DFT results

compound, space group, theory, orbital magnetic moment of nickel with spins along the b axis [μB], orbital magnetic moment of nickel with spins along [1 0 0.09] [μB]
FeNi, C2/m, r2SCAN with spin–orbit coupling, 0.044, 0.050